Computed values

LAK predicts that trigonal CrTiSiC3 (space group P3m1, No. 156) (remark: another spin order may be lower) has a net magnetic moment of 2.00 μB per formula unit.

DFT-r2SCAN predicts that orthorhombic NpTa3B4O16 (space group C222, No. 21) (remark: the magnetic order is undecided) has a net magnetic moment of 2.00 μB per formula unit.

r²SCAN+U+rVV10 predicts that rhombohedral cesium manganese bromide (CsMnBr3) (space group R-3m, No. 166) has a net magnetic moment of 0.00 μB per formula unit.

r²SCANh gives Sc3AlO6 (space group Ia-3) a net magnetic moment of 0.00 μB per formula unit.

r²SCAN+rVV10 gives rhombohedral NaAcTc2O6 (space group R32, No. 155) a net magnetic moment of 0.00 μB per formula unit.

optPBE-vdW predicts that monoclinic Ni3CoSn3 (space group Cm, No. 8) (remark: another spin order may be lower) has a net magnetic moment of 1.36 μB per formula unit.

DFT-r2SCAN predicts that orthorhombic Fe9Sn (space group Cmmm, No. 65) has a net magnetic moment of 23.56 μB per formula unit.

DFT-r2SCAN predicts that tetragonal Sc4Ru2ZnAl (space group P4/mmm, No. 123) has a net magnetic moment of 0.00 μB per formula unit.

DFT-r2SCAN gives tetragonal K5La4Si4O16F (space group I-4, No. 82) a net magnetic moment of 0.00 μB per formula unit.

DFT-r2SCAN gives tetragonal ScNi9Zn2 (space group P4/mmm, No. 123) a net magnetic moment of 3.54 μB per formula unit.

DFT-r2SCAN gives rhombohedral Li2GeTeO6 (space group R3, No. 146) a net magnetic moment of 0.00 μB per formula unit.

N12 gives tetragonal Ti4Ir2Co4NiPtAl4 (space group I-42m, No. 121) (remark: another spin order may be lower) a net magnetic moment of 2.82 μB per formula unit.

DFT-r2SCAN gives Y5Pt4 (space group Pnma) a net magnetic moment of 0.00 μB per formula unit.

HSE06+D3 gives triclinic Bi3SbO7 (space group P-1, No. 2) a net magnetic moment of 0.00 μB per formula unit.

r²SCAN+rVV10 predicts that trigonal scandium(III) telluride (Sc2Te3) (space group P3m1, No. 156) has a net magnetic moment of 0.00 μB per formula unit.

r²SCAN+rVV10 predicts that rhombohedral Th2SiTe2 (space group R-3m, No. 166) has a net magnetic moment of 0.00 μB per formula unit.

DFT-r2SCAN predicts that hexagonal Y9C (space group P63/mmc, No. 194) (remark: the magnetic order is undecided) has a net magnetic moment of 0.00 μB per formula unit.

DFT-r2SCAN predicts that orthorhombic YMoFe11 (space group Imm2, No. 44) has a net magnetic moment of 26.02 μB per formula unit.

r²SCAN+rVV10 gives tetragonal Cu2TlAs (space group I-42d, No. 122) a net magnetic moment of 0.00 μB per formula unit.

r²SCAN+D4 predicts that tetragonal bismuth arsenate (BiAsO4) (space group I41/amd, No. 141) has a net magnetic moment of 0.00 μB per formula unit.

DFT-r2SCAN predicts that Hf9W4Fe (space group P63/mmc) (remark: the magnetic order is undecided) has a net magnetic moment of 0.00 μB per formula unit.

r²SCAN+rVV10 gives rhombohedral RbGeI3 (space group R3m) a net magnetic moment of 0.00 μB per formula unit.

DFT-PBE predicts that tetragonal SrNi2B2C (space group I4/mmm, No. 139) has a net magnetic moment of 0.00 μB per formula unit.

DFT-r2SCAN gives hexagonal ZrMnAs (space group P-62m, No. 189) a net magnetic moment of 0.00 μB per formula unit.

DFT-r2SCAN predicts that hexagonal W5ReC6 (space group P-62m, No. 189) has a net magnetic moment of 0.00 μB per formula unit.

DFT-r2SCAN predicts that L12 VPt3 has a net magnetic moment of 1.37 μB per formula unit.

r²SCAN+U gives trigonal RbBaVF6 (space group P3m1, No. 156) a net magnetic moment of 2.00 μB per formula unit.

r²SCAN+U predicts that Y17FeMo6O36 (space group P1) (remark: the magnetic order is undecided) has a net magnetic moment of 1.00 μB per formula unit.

OFR2 predicts that tetragonal uranium diantimonide (USb2) (space group P4/nmm, No. 129) (remark: not the ground state) has a net magnetic moment of 1.95 μB per formula unit.

DFT-PBEsol predicts that cubic Cd2MnSiO6 (space group Fm-3m, No. 225) (remark: not the ground state) has a net magnetic moment of 3.0 μB per formula unit.

DFT-PBEsol predicts that NiFe (space group C2/m) has a net magnetic moment of 3.17 μB per formula unit.

r²SCAN+rVV10 gives monoclinic MgV2O3 (space group C2/m, No. 12) a net magnetic moment of 0.00 μB per formula unit.